r2SCAN run on Rb2Cd2OSe2 in C2/m finished: unit cell volume (Z = 2) = 381.3 Å³